crystal & symmetry & theory & result \\
\hline
BeGdRbF6 & P21/m & r2SCAN & μ_0M_s 0.64 T \\
GaCs3F7 & P4/mbm & r2SCAN & μ_0M_s 0.054 T; spin polarisation at the Fermi level -100 % \\
AlNi6Hf & P4/mmm & r2SCAN & μ_0M_s 0.069 T; spin polarisation at the Fermi level -77 % \\
Mo2PaCaO8 & I-4 & r²SCAN+U & μ_0M_s 0.24 T \\
CoCrN2 & I-42d & r2SCAN & μ_0M_s 0.28 T; spin polarisation at the Fermi level -9 % \\
ZnTi5 & P-62m & r2SCAN & μ_0M_s 0.008 T; spin polarisation at the Fermi level -12 % \\
Bi2ZnNaRb2 & Ibam & r²SCAN+rVV10 & μ_0M_s 0.038 T; spin polarisation at the Fermi level -26 % \\
TaMnSrKO6 & F-43m & r²SCAN+rVV10 & μ_0M_s 0.00 T \\
RhCo2Zr3 & P4/mmm & r2SCAN & μ_0M_s 0.29 T; spin polarisation at the Fermi level 47 % \\
Au2Ni3Ba & P6/mmm & r2SCAN & μ_0M_s 0.14 T; spin polarisation at the Fermi level -58 % \\
Fe2HCl6 & P-1 & r²SCAN+U+rVV10 & μ_0M_s 0.054 T \\
Ta2EuRa3O9 & P-3m1 & r2SCAN & μ_0M_s 0.35 T; spin polarisation at the Fermi level 98 % \\